Computed values

Compound  Symmetry  Functional  Cell volume V (Z = 2) [Å³]
hexagonal tantalum rhenium sulfide (Ta3ReS6)  P6322  r2SCAN meta-GGA  345.4